| Formula | Symmetry | Theory | Result |
|---|---|---|---|
| normal spinel dilithium tetrachlorozincate | - | DFT-r2SCAN | distance to the convex hull 0.0 meV per atom; cohesive energy E_c 3.18 eV per atom; crystal density 2.67 g/cc |
| monoclinic Hf2(AsO4)2(SO4) | Cc, #9 | DFT-r2SCAN | distance to the convex hull 0.0 meV per atom; cohesive energy E_c 5.51 eV per atom; crystal density 4.39 g/cc; formation energy with SOC -2.241 eV per atom |